compound  space group  theory  me* (DOS) [m0]  effective density of states for electrons at T = 300 K [per cm³]  energy separation to the next conduction band [eV]  effective mass of holes [m0]  mdh* [m0]  valence band effective density of states Nv at 300 K [per cm³]
Ba2SI2  R-3m  r²SCAN+rVV10  3.4  1.6e+20  1.52  1.2  1.2  3.4e+19
NaBi3O4Br2  Amm2  r2SCAN  0.74  1.6e+19  0.73  2.1  3.6  1.7e+20